Simulation summary

Q: What does DFT (PBEsol) give for Li3AlP2 in Ibam, orthorhombic?
A: The direction-averaged hole mass mh (harmonic mean) is 0.437 mₑ, the GH is 23.56 GPa, the VRH Young's modulus is 59.60 GPa, the Poisson's ratio νH in the Hill approximation is 0.265 and the longitudinal acoustic velocity (polycrystalline average) is 6.221 km s⁻¹.

Task: estimate the rev-vdW-DF2 result for Sc2Si4O11 in P-1 (at 1.5 GPa) (remark: doubtful).
Answer: direction-averaged hole mass mh (harmonic mean) 6.025 mₑ

Q: What does rev-vdW-DF2 give for ScBi3Se4Te2 in Cm, monoclinic?
A: The direction-averaged hole mass mh (harmonic mean) is 0.481 mₑ.

Q: What does DFT (PBEsol) give for Ba2Sc2O5 in P4/mmm (remark: doubtful)?
A: The direction-averaged hole mass mh (harmonic mean) is 1.146 mₑ.

Q: What does DFT (PBEsol) give for ordered Sn0.5Ge0.5N in Ima2, orthorhombic?
A: The direction-averaged hole mass mh (harmonic mean) is 0.575 mₑ.

Task: estimate the DFT (PBEsol) result for Al4P3N in R3m.
Answer: direction-averaged hole mass mh (harmonic mean) 0.352 mₑ, GH 44.14 GPa, VRH Young's modulus 115.1 GPa, elastic constant C11 152.3 GPa and elastic constant C12 69.01 GPa

Task: estimate the TASK result for a sheet of Te2Se in P63mc (1 layer).
Answer: direction-averaged hole mass mh (harmonic mean) 0.632 mₑ

Q: What does MGGAC give for ScFeO3 in P4mm, tetragonal (remark: doubtful)?
A: The direction-averaged hole mass mh (harmonic mean) is 2.956 mₑ.